1. AlWV2 (space group P4/mmm): DFT-r2SCAN 3d-projected local density of states at the Fermi level per eV per vanadium atom 1.09, 5d-projected local density of states at the Fermi level per eV per tungsten atom 0.36, 3p-projected local density of states at the Fermi level per eV per aluminum atom 0.083
2. Mg2B25 (space group P-4n2): DFT-r2SCAN mean vibrational frequency 667 cm^-1, Debye temperature from the mean phonon frequency 1279 K, max. phononic bandgap width 75 cm^-1, E_ZPE 124.0 meV per atom, specific heat at constant volume at 298 K 0.992 J/g·K
3. Al3RhYLa2Si2 (space group Amm2): DFT-r2SCAN elastic tensor component C44 41.5 GPa, elastic tensor component C55 84.2 GPa, elastic tensor component C66 83.7 GPa
4. fluorite-type MnF2: DFT-r2SCAN bulk modulus K 118 GPa [experiment: MnF2 (rutile, P42/mnm): bulk modulus = 85 GPa (298 K, pressure derivative fixed at 4.2, high-pressure X-ray diffraction)]
5. ordered Hg0.25Zn0.75S (space group Pmn21): DFT-r2SCAN ⟨q_Bader⟩(Hg) 0.60 e, ⟨q_Bader⟩(Zn) 0.97 e, ⟨q_Bader⟩(S) -0.88 e
6. TaI2Cl2 (space group Immm), Se on Cl's site: r2SCAN+rVV10 with HSE06 band edges (+1/0) charge transition level above the VBM 0.54 eV, donor ionization energy (+1/0) 1.46 eV, acceptor ionization energy (0/-1) 1.15 eV, (0/-1) charge transition level below the CBM 0.85 eV
7. ThAlCsS4 (space group P21/m): r2SCAN+rVV10 shifted to the HSE06 gap n_∞ 2.21, optical permittivity ε_opt 4.90, refractive index n (λ = 589 nm) 2.31, long-wavelength Δn 0.077, optical anisotropy Δn (589 nm) 0.099, V_d 16
8. Ga4IrY (space group Cmcm): DFT-r2SCAN electric field gradient V_zz at Y 5.55 ×10²¹ V/m², Y-site field-gradient asymmetry parameter 0.38
9. TlKRb2Cl6 (space group P21/c): r2SCAN+rVV10 per-atom electron population of the occupied Rb(4p) states 6.0, occupied Rb 4p band center relative to the valence band maximum -8.14 eV, per-atom electron population of the occupied K(3p) states 6.0, occupied K 3p band center relative to the valence band maximum -10.91 eV, per-atom electron population of the occupied Tl(6s) states 1.0, occupied Tl 6s band center relative to the valence band maximum -5.26 eV
10. WO3 (space group P21/c), point defect Al_i, Δμ at the growth limit of lowest defect ΔH_f: r2SCAN with HSE06 band edges (remark: further charges may be stable) defect formation energy at mid-gap -2.11 eV
11. MnSO3 (space group P21/c): DFT-HSE06 calculated VBM–CBM gap 5.60 eV
12. Tl6SI4 (space group P4/mnc): r2SCAN+rVV10 energy above the convex hull 0.0 meV per atom, energy of cohesion 2.74 eV per atom, ρ_calc 7.31 g/cm3, ΔE_f with SOC -0.571 eV per atom [experiment: formation enthalpy = -595.1 kJ/mol (298 K, EMF)]
13. ordered In0.5Ga0.5N (space group Pmc21), point defect Sn_In, chemical potentials set by the host's decomposition products: r2SCAN with HSE06 band edges (remark: further charges may be stable) defect formation energy at mid-gap -0.55 eV
14. SnCaRb2Te4 (space group I-42m): r2SCAN+rVV10 ρ_calc 4.67 g/cm3, signed distance to the hull of all other phases (positive above) 29 meV per atom, energy of cohesion 3.26 eV per atom
15. Pd(100) with a Mo2N(001) overlayer: r2SCAN+rVV10 work of separation 3.86 J/m², minimum interfacial distance 2.33 Å, contact potential difference Φ(Mo2N) − Φ(Pd) -1.50 eV
16. 2D heterostructure MoxW1−xS2 (x = 0.25)/WS2: HSE06 with r2SCAN's spin-orbit shift calculated energy gap of WS2 2.04 eV, calculated energy gap of Mo0.25W0.75S2 2.05 eV
17. BiRu4Zr3 (space group P4/mmm): r2SCAN+rVV10 E_form -0.42 eV per atom
18. YCaSeS (space group P4/mmm), superlattice with a 1 + 1 repeat: MACE-MPA-0 (machine-learned potential) E_form -1.95 eV per atom
19. Hg3Be5S7Se (space group P3m1), +2.4% biaxial strain in the (10-10) plane, other dimensions held: DFT-HSE06 avg. NN distance r_NN 2.238 Å, min. Hg–1NN distance 2.506 Å, maximum distance from Hg to its first-shell neighbors 2.550 Å
20. HoMoO4F (space group P21/c): DFT-r2SCAN elastic tensor component C44 39.0 GPa, elastic tensor component C55 43.7 GPa, elastic tensor component C66 41.4 GPa, elastic tensor component C15 -2.5 GPa, elastic tensor component C25 4.2 GPa, elastic tensor component C35 -12.2 GPa
21. RbHgF4 (space group C2/c): DFT-r2SCAN electron band mass 40.00 mₑ
22. VInLi2F6 (space group P1): DFT-HSE06 largest magnitude of the magnetisation integrated over one V-centred atomic sphere 1.50 μB
23. CdYCsSe3 (space group Cmcm): r2SCAN+rVV10 elastic tensor component C11 64.3 GPa, elastic tensor component C12 15.5 GPa, elastic tensor component C13 14.3 GPa, elastic tensor component C22 35.1 GPa, elastic tensor component C23 10.5 GPa, elastic tensor component C33 79.5 GPa
24. PbLi2GeS3 (space group R3m): DFT-r2SCAN r2SCAN electronic dielectric constant 9.37
25. ScAuGe (space group P63mc), holes: HSE06 + SOC thermoelectric power at 600 K and a carrier density of 1e+18 cm⁻³ -1 μV K⁻¹, thermoelectric power at 600 K and a carrier density of 1e+19 cm⁻³ 0 μV K⁻¹, thermoelectric power at 600 K and a carrier density of 1e+20 cm⁻³ 10 μV K⁻¹
26. MoAgFr2Cl6 (space group Fm-3m): r2SCAN+U+rVV10 Mo–Cl nearest-neighbor distance 2.48 Å, Ag–Cl nearest-neighbor distance 2.71 Å, Fr–Cl nearest-neighbor distance 3.68 Å
27. Ba3MgSb2O9 (space group P63/mmc), (0001) surface, ending in half a plane of Mg over BaO3: DFT-r2SCAN specific surface energy 1.18 J/m²
28. PbBi2O4 (space group R-3m): DFT (LDA) lowest zone-centre optic mode frequency (negative when imaginary) 42.79 cm^-1
29. Ag3LaP2S8 (space group C2/c): DFT-r2SCAN phonon free energy F_ph(50 K) 39 meV per atom, phonon free energy F_ph(100 K) 34 meV per atom, phonon free energy F_ph(200 K) 14 meV per atom, phonon free energy F_ph(298 K) -16 meV per atom, phonon free energy F_ph(600 K) -148 meV per atom, phonon free energy F_ph(1000 K) -381 meV per atom
30. AcCr3B4O12 (space group R32): r2SCAN+U per-atom electron population of the occupied B(2p) states 1.0, occupied B 2p band center relative to the valence band maximum -5.21 eV, per-atom electron population of the occupied O(2p) states 4.9, occupied O 2p band center relative to the valence band maximum -3.60 eV
31. ZnSiO3 (space group R32), ε_biax = -1.5% in the (0001) plane, all other strains zero: HSE06@PBE calculated smallest direct gap 6.014 eV
32. MgCaBaP2 (space group Cmc21): r2SCAN+rVV10 and r2SCAN α_e 1.01, electron polaron binding energy 33 meV, e⁻ polaron eff. mass 0.46 mₑ, hole polaron coupling constant (Froehlich alpha) 1.14, hole-polaron binding energy E_b 38 meV, hole-polaron mass m_pol 0.63 mₑ